SrSb$_2$ (Fd-3m, #227)
functional: DFT-PBEsol
unit cell volume (24 atoms): 736.6 Å³

RbTlIn$_3$Br$_5$ (P1, #1)
functional: r2SCAN+rVV10
unit cell volume: 316.3 Å³
number of formula units Z: 1

SnO2 (Ama2)
functional: MACE-MPA-0 (machine-learned potential)
volume of the conventional unit cell (24 atoms): 558.6 Å³

CaBSnN (P4/nmm, #129)
functional: optB88-vdW
unit cell volume: 147.0 Å³
number of formula units Z: 2